| compound | symmetry | functional | remark | result |
|---|---|---|---|---|
| V3O2F4 | Pmn2_1 | r2SCAN+rVV10 | - | conventional cell volume (Z = 2) 201.1 Å³; volume per atom 11.17 Å³ |
| Nb2SbO7F | Cmmm | r2SCAN meta-GGA | - | conventional cell volume (22 atoms) 264.1 Å³ |
| VMn2S3 | Cm | r2SCAN+rVV10 | - | conventional cell volume (Z = 2) 228.4 Å³ |
| TcTiPb2O6 | Pc | r2SCAN meta-GGA | - | conventional cell volume 502.0 Å³; number of formula units Z 4 |
| CBrN | R3m | rVV10 | - | conventional cell volume (hexagonal axes, 9 atoms) 190.9 Å³ |
| Rb3AsF6 | C2/m | r2SCAN meta-GGA | - | conventional cell volume 805.2 Å³; number of atoms in the cell 40 |
| BiCuCs2 | Cmcm | r2SCAN+rVV10 | - | conventional cell volume (Z = 4) 652.2 Å³ |
| InAg5Li2 | I4/mmm | r2SCAN meta-GGA | - | conventional cell volume (Z = 2) 273.8 Å³ |
| ZnMgSiO4 | Imma | MACE-MPA-0 (machine-learned potential) | - | conventional cell volume (28 atoms) 278.5 Å³; volume per atom 9.948 Å³ |
| Ga4Ru7Fe4Mn | P-43m | r2SCAN meta-GGA | - | conventional cell volume (16 atoms) 212.5 Å³; volume per atom 13.28 Å³ |
| GaYZnSe2STe | P1 | r2SCAN meta-GGA | doubtful: it relaxed to a cell whose proportions differ from the given one's by over 8% | conventional cell volume 194.6 Å³; number of formula units Z 1 |
| thiourea | Pmc2_1 | rVV10 | - | conventional cell volume (32 atoms) 341.9 Å³ |
| CuAgNi2 | Fm-3m | EAM (force field) | - | conventional cell volume 213.8 Å³; number of formula units Z 4; volume per atom 13.36 Å³ |
| Sn2Ag | Fm-3m | DFT (PBEsol) | - | conventional cell volume (12 atoms) 297.7 Å³; volume per atom 24.81 Å³ |
| HgPtSe2 | C2/m | DFT (PBE) | - | conventional cell volume (Z = 2) 222.1 Å³; volume per atom 27.76 Å³ |
| Au3Ag2MgLi | C2 | HSE06 hybrid DFT | - | conventional cell volume (14 atoms) 261.7 Å³; volume per atom 18.69 Å³ |
| SiGe | P63mc | r2SCAN0 | - | conventional cell volume (12 atoms) 251.4 Å³ |
| ZnTe | P63mc | PET-MAD-S 1.6+D3(BJ) (machine-learned potential) | - | conventional cell volume 447.5 Å³; number of formula units Z 8 |
| BiAgCsCl6 | C2 | r2SCAN meta-GGA | - | conventional cell volume (18 atoms) 651.9 Å³ |
| GeSb2Se4 | I-4m2 | rev-vdW-DF2 | - | conventional cell volume (Z = 2) 367.3 Å³ |
| GaScN2 | R-3m | RPBE | - | conventional cell volume (hexagonal axes) 130.7 Å³; number of formula units Z 3; volume per atom 10.89 Å³ |
| WTe2 | Pmn21 | optB86b-vdW | - | conventional cell volume 312.8 Å³; number of formula units Z 4 |
| AgSi3As5 | P2/c | r2SCAN+rVV10 | - | conventional cell volume (Z = 4) 780.1 Å³; volume per atom 21.67 Å³ |
| InAlPAs | P3m1 | DFT-LDA | - | conventional cell volume 93.60 Å³; number of formula units Z 1; volume per atom 23.40 Å³ |
| Nb3TaN4 | Pmm2 | WC | - | conventional cell volume 86.11 Å³; number of atoms in the cell 8 |
| Fe6InGaB | P-6 | DFT (PBEsol) | - | conventional cell volume (9 atoms) 107.5 Å³; volume per atom 11.94 Å³ |
| V6CN2 | P312 | DFT (PBEsol) | - | conventional cell volume (9 atoms) 92.56 Å³; volume per atom 10.28 Å³ |
| Ac9RaSb6Te3Se | P4/mmm | r2SCAN+rVV10 | - | conventional cell volume (20 atoms) 765.6 Å³; volume per atom 38.28 Å³ |
| YbNaP2S6 | P-1 | vdW-DF3-opt2 | - | conventional cell volume (Z = 2) 436.6 Å³; volume per atom 21.83 Å³ |
| Nb3ZrC4 | Pmmm | AM05 | - | conventional cell volume 90.65 Å³; number of formula units Z 1; volume per atom 11.33 Å³ |
| AlGaNAs | R3m | r2SCAN meta-GGA | - | conventional cell volume (hexagonal axes, 12 atoms) 199.0 Å³ |
| TiCr3C2N2 | C2/m | PET-OMat-S (machine-learned potential) | - | conventional cell volume (16 atoms) 140.7 Å³ |